r2SCAN predicts that Dy3GaO6 [Cmc21] has a piezoelectric coefficient d_33 maximized over crystal orientation of 2.6 pC/N, a highest piezoelectric d constant for shear deformation of 6.2 pC/N, a magnitude of d_h of 0.1 pC/N, a largest longitudinal piezoelectric voltage constant of 21.3 mV m/N and a highest electromechanical coupling constant K² (thickness mode) of 0.3 %.